Computed values

When HgZnSeS in R3m is calculated with HSE06+SOC, the undoped Seebeck coefficient (900 K) is -455 μV/K.
We ran r2SCAN+SOC on Ti2FeNiSb2 in R3m (remark: The undoped crystal's own electrons and holes change the coefficient by 10 μV/K or more up to 10¹⁹ per cm³ at 900 K, and the second set's often at heavier doping and lower temperature too. Those values hang on the gap, and on giving electrons and holes the same relaxation time. HSE06 gives these bands a gap of 1.50 eV) and found that its undoped Seebeck coefficient (600 K) is 281 μV/K and its undoped Seebeck coefficient (900 K) is 174 μV/K.
When BaSr3Si2 in Pmc21 is calculated with HSE06+SOC, the undoped Seebeck coefficient (300 K) is -159 μV/K, the undoped Seebeck coefficient (600 K) is -175 μV/K and the undoped Seebeck coefficient (900 K) is -203 μV/K.
We ran r2SCAN+SOC on orthorhombic silver tin selenide Ag2SnSe3 in #44 (remark: The undoped crystal's own electrons and holes change the coefficient by 10 μV/K or more up to 10²⁰ per cm³ at 300 K, up to 10²⁰ at 600 K and up to 10²⁰ at 900 K, and the second set's often at heavier doping and lower temperature too. Those values, of which some even have their sign reversed, hang on the overlap, and on giving electrons and holes the same relaxation time. r2SCAN can close a real gap) and found that its undoped Seebeck coefficient (300 K) is 1 μV/K, its undoped Seebeck coefficient (600 K) is -19 μV/K and its undoped Seebeck coefficient (900 K) is -35 μV/K.